Crystal	Symmetry	Theory	ΔH$_{f}$ [eV/atom]
Sc$_{4}$LiB$_{4}$O$_{2}$N	P$\bar{3}$m1	GGA-PBEsol	-1.78